Calculated properties

CoTa2Se5 [Cmcm]; r2SCAN+rVV10; Co 3d projected DOS at the Fermi level (states/eV per Co atom): 0.77; Ta 5d projected DOS at the Fermi level (states/eV per Ta atom): 0.20; Se 4p projected DOS at the Fermi level (states/eV per Se atom): 0.13
Mg2HfPd9 [P4/mmm]; r2SCAN meta-GGA; Hf 5d projected DOS at the Fermi level (states/eV per Hf atom): 0.53; Pd 4d projected DOS at the Fermi level (states/eV per Pd atom): 0.82
UNi2B2C [I4/mmm]; r2SCAN meta-GGA; U 6d projected DOS at the Fermi level (states/eV per U atom): 0.50; U 5f projected DOS at the Fermi level (states/eV per U atom): 1.62; Ni 3d projected DOS at the Fermi level (states/eV per Ni atom): 0.98; B 2p projected DOS at the Fermi level (states/eV per B atom): 0.22; C 2p projected DOS at the Fermi level (states/eV per C atom): 0.066
Hf6RhAs2 [P-62m]; r2SCAN meta-GGA; Hf 5d projected DOS at the Fermi level (states/eV per Hf atom): 0.65; Rh 4d projected DOS at the Fermi level (states/eV per Rh atom): 0.26; As 4s projected DOS at the Fermi level (states/eV per As atom): 0.008; As 4p projected DOS at the Fermi level (states/eV per As atom): 0.054